DFT results

monoclinic Cd<sub>2</sub>Pb<sub>4</sub>S<sub>3</sub>Se<sub>3</sub> in C2/m, #12 (+1.5% uniaxial strain along [010]) was studied in PBEsol, where its wavenumber of the lowest-lying optical phonon at the Brillouin zone centre (negative if imaginary) equals -30.73 1/cm.

Within r2SCAN+rVV10, GaCsSb4 in Pnma is found to have an incompressibility of 26 GPa.

Within r²SCAN, monoclinic NpTh<sub>2</sub>Rb<sub>3</sub>N<sub>6</sub> in C2/m, #12 is found to have a r2SCAN band gap without spin-orbit coupling of 0.82 eV.

monoclinic MnZnAg<sub>2</sub>O<sub>4</sub> in P2/c, #13 was studied in r2SCAN+U, where its crystallographic density D<sub>x</sub> equals 6.91 g/cc and its E<sub>hull</sub> (compound itself excluded from the hull) equals -36 meV atom⁻¹.

Within r²SCAN, tetragonal In<sub>6</sub>AuNiPd<sub>4</sub> in I4/mmm, #139 is found to have a crystallographic density D<sub>x</sub> of 10.83 g/cc, a mean distance to the closest neighbouring atom of 2.791 Å, an a-axis length of 4.651 Å, a c-axis lattice parameter of 19.42 Å and an average nearest-neighbor distance at the 8-coordinate Au site of 2.836 Å.

orthorhombic AgNiY in Cmcm, #63 was studied in r²SCAN, where its stiffness coefficient c<sub>11</sub> equals 112 GPa, its stiffness coefficient c<sub>12</sub> equals 61.2 GPa, its stiffness coefficient c<sub>13</sub> equals 71.1 GPa, its stiffness coefficient c<sub>22</sub> equals 160 GPa, its stiffness coefficient c<sub>23</sub> equals 72.1 GPa and its stiffness coefficient c<sub>33</sub> equals 119 GPa.

Within r2SCAN+rVV10, trigonal InCdNaCl<sub>6</sub> in P-31c, #163 is found to have an unsigned quadrupole coupling constant (QCC) of Cl of 21.3 MHz and a highest Cl NQR frequency of 11.5 MHz.

monoclinic LuFCl<sub>2</sub> in C2/c, #15 was studied in r²SCAN, where its direction-averaged optical dielectric constant equals 3.356 and its directionally averaged long-wavelength refractive index equals 1.832.

Within r²SCAN, orthorhombic Sn<sub>3</sub>Rh<sub>7</sub>H<sub>2</sub> in Cmmm, #65 is found to have a net magnetic moment μ of 0.00 μ_B/atom.

Within r2SCAN+U, orthorhombic TaMnBa<sub>4</sub>O<sub>8</sub>(111) surface in Cmmm, #65 (outermost layer O, subsurface 2 Ba) is found to have a calculated surface gap of 0.96 eV.

Within r²SCAN, Ti5CrIn2 in I4/mcm is found to have a modulus of rigidity (G) of 47 GPa and an elastic modulus (E) of 122 GPa.

Within r2SCAN+SOC, Ba3In2O5Cl2 in I4/mmm is found to have a r2SCAN+SOC band gap of 2.18 eV.

orthorhombic Al<sub>4</sub>AuPdY<sub>2</sub>(010) surface in Amm2, #38 (8.7 Å film) was studied in r²SCAN, where its E<sub>vac</sub> − E<sub>F</sub> equals 4.05 eV.

orthorhombic AuLa<sub>4</sub>Te<sub>3</sub> in Cmmm, #65 (temperature: 300) was studied in Boltzmann equation in PET-OMat, on a structure that the potential relaxed and DFT didn't (remark: without scattering by electrons or spins; metallic, and in good metals electrons carry most of the heat; the lattice part leaves out scattering by electrons, so may be too high), where its bb component of the lattice thermal conductivity tensor at 300 K (BTE with MLIP force constants) equals 8.00 W/(m·K) and its phonon thermal conductivity along the c axis at 300 K from the BTE with an ML potential equals 8.34 W/(m·K).

cubic CdNi<sub>4</sub>Yb in F-43m, #216 (-1% biaxial strain in the (111) plane) was studied in r²SCAN, where its wavenumber of the lowest-lying optical phonon at the Brillouin zone centre (negative if imaginary) equals 126.3 1/cm.

Conduction-band electrons in tetragonal SnMgSb<sub>2</sub> in I-42d, #122 was studied in r2SCAN+SOC (remark: The undoped crystal's own electrons and holes change the coefficient by 10 μV/K or more up to 10¹⁸ per cm³ at 900 K, and the second set's often at heavier doping and lower temperature too. Those values hang on the gap, and on giving electrons and holes the same relaxation time. r2SCAN usually makes a gap too narrow. HSE06 gives these bands a gap of 0.85 eV), where its Seebeck coefficient S at T = 900 K and doping concentration 1e+18 cm⁻³ equals -361 uV/K, its Seebeck coefficient S at T = 900 K and doping concentration 1e+19 cm⁻³ equals -427 uV/K, its Seebeck coefficient S at T = 900 K and doping concentration 1e+20 cm⁻³ equals -257 uV/K and its Seebeck coefficient S at T = 900 K and doping concentration 1e+21 cm⁻³ equals -111 uV/K.